Within HSE06+D3(BJ), rhombohedral VTi2Se6 [R-3, No. 148] is found to have a magnetic moment of 0.15 μB/atom.
rhombohedral BaGeO2 [R-3m, No. 166] was studied in r²SCAN, where its magnetic moment equals 0.00 μB/atom.
tetragonal RhPt6Ag [P4/mmm, No. 123] was studied in r²SCAN, where its magnetic moment equals 0.37 μB/atom.
Within r²SCAN, hexagonal Gd2Zn17 [P6_3/mmc, No. 194] is found to have a magnetic moment of 0.01 μB/atom.
orthorhombic AgRuO(PO4) [P2_12_12_1, No. 19] was studied in r2SCAN+rVV10, where its magnetic moment equals 0.00 μB/atom.
Within r2SCAN+D4, rhombohedral Sb4TeS2 [R-3m, No. 166] is found to have a magnetic moment of 0.00 μB/atom.
Within r2SCAN+U, monoclinic CaMnGe2O7 [C2, No. 5] is found to have a magnetic moment of 0.27 μB/atom.
orthorhombic Y3Pd3Ga8 [Immm, No. 71] was studied in r²SCAN, where its magnetic moment equals 0.00 μB/atom.
monoclinic SnMnO4 [P2_1/c, No. 14] was studied in optB88-vdW, where its magnetic moment equals 0.00 μB/atom.
orthorhombic Ru5Si3 [Pbam, No. 55] was studied in GGA-PBEsol, where its magnetic moment equals 0.00 μB/atom.
Within PBEsol+U, paramontroseite VO2 (-1.2% (010) biaxial strain) is found to have a magnetic moment of 0.33 μB/atom.
Ag2Br3Cl [Pm] was studied in r2SCAN+rVV10, where its magnetic moment equals 0.00 μB/atom.